First-principles data

cubic BaF2 / DFT-PBEsol / TO phonon at Γ 180 cm⁻¹ [experiment: zone-centre TO phonon = 184 cm⁻¹ (fluorite, 298 K)]
BeVF5 in C2/c / r2SCAN+U / energy of formation -3.32 eV per atom
CaTiIr2Ge in I-4m2 / DFT-r2SCAN / absorption of a small sphere in water (400 to 700 nm) 12 μm²/μm³ / absorption of a small sphere in water (700 to 1350 nm) 7.0 μm²/μm³
chalcopyrite AgInTe2, H_i center, in the growth regime where the defect forms most readily / r2SCAN+rVV10 with HSE06 band edges / formation energy with Fermi level in mid gap 1.69 eV
Zr2N2Te in P63/mmc / SevenNet-0 (machine-learned potential) / volume 16.9 Å³ per atom
Li2Hg3Cd6SnTe4Se8 in P-4, (103) surface plane / r2SCAN+rVV10 / surface energy 0.42 J/m²
Ag5In2F12 in C2/m / r2SCAN shifted to the HSE06 gap / refractive index at long wavelengths 2.09 / electronic permittivity 4.36 / birefringence at long wavelengths 0.845 / birefringence at 589 nm 3.338 / onset of direct absorption at 1 per μm 1.70 eV
CaCrAs2 in R-3m / DFT-r2SCAN / mean interband ε2 from 800 to 2500 nm 17
RuRh2Al8 in Immm / DFT-r2SCAN / shear modulus 72.7 GPa / Young's modulus 188 GPa / Poisson ratio 0.29 / density 5.36 g/cm³ / hydrostatic bulk modulus 148 GPa / universal anisotropy index 0.98
a-Se45Te28Ge27 / r2SCAN+rVV10 (remark: a learned potential made the glass) / density 4.627 g/cm³ / Young's modulus 15.450 GPa / mean coordination 2.543 / mean bond length 2.479 Å / formation energy -0.103 eV/atom
BaFe2O6 in P-31m / DFT-HSE06 (remark: not the ground state) / bulk modulus 105 GPa
Sr2Cu2Cl7 in C2/m / r2SCAN+rVV10 / nearest neighbours (Cu–Cl) 2.25 Å / nearest neighbours (Sr–Cl) 2.89 Å